Simulation summary

Calculations on Mg2In [I4/mmm] with GGA-PBEsol yield a volume of the unit cell of 135.6 Å³ and a number of formula units Z of 2. Calculations on CuMn2F9 [C2/m] with r2SCAN+U yield a volume of the unit cell (24 atoms) of 330.7 Å³. With MACE-MPA-0 (machine-learned potential), we obtain for RbKMgO2 [I4mm] a volume of the unit cell of 239.1 Å³ and a number of formula units Z of 2. With r²SCAN, we obtain for LaThRu2 [Pmmn] a volume of the unit cell (8 atoms) of 181.1 Å³.